Computed values

Crystal & Symmetry & Functional & Result \\
\hline
CaGaGeH & P3m1 & r2SCAN+rVV10 & unit cell volume (Z = 1) 68.88 Å³; volume per atom 17.22 Å³ \\
BeZn$_2$CdSeTe$_3$ & Pm, #6 & PBEsol & unit cell volume (Z = 1) 211.0 Å³ \\
La$_3$Ge$_3$Si$_2$ & Cmcm, #63 & r²SCAN & unit cell volume 774.7 Å³; number of formula units Z 4 \\
cubic MoO$_3$ & - & r²SCAN & unit cell volume (Z = 1) 54.39 Å³; volume per atom 13.60 Å³ \\